Fe2Pt2Cu3 (C2/m) by r2SCAN → iron site moment 3.18 Bohr magnetons, platinum site moment 0.30 Bohr magnetons